Calculated properties

crystal & symmetry & system & method & result \\
\hline
Pb2InNpCl8 & P2/m, #10 & - & r2SCAN+rVV10 & cell volume per atom 31.7 Å^3/atom \\
α-BeI2 & - & holes & r2SCAN+SOC & S (600 K, doping 1e+18 cm⁻³) 634 μV K⁻¹; S (600 K, doping 1e+19 cm⁻³) 437 μV K⁻¹; S (600 K, doping 1e+20 cm⁻³) 255 μV K⁻¹; S (600 K, doping 1e+21 cm⁻³) 122 μV K⁻¹ \\
Ba4B2ON4 & Cmce, #64 & B vacancy & r2SCAN with HSE06 band edges & N_unpaired (q = +3) 0.00; N_unpaired (q = +2) 1; N_unpaired (q = +1) 2; N_unpaired (q = 0) 1; N_unpaired (q = -1) 0.00; N_unpaired (q = -3) 0.00 \\
RhPd2Zn3 & P4/mmm & - & r2SCAN & avg. Im ε_inter for λ from 800 to 2500 nm 25 \\